First-principles data

## RhLaBa3O6 (space group #167)
r²SCAN results
minimum rhodium–oxygen bond distance d_min: 2.12 Å
minimum lanthanum–oxygen bond distance d_min: 2.41 Å
minimum barium–oxygen bond distance d_min: 2.74 Å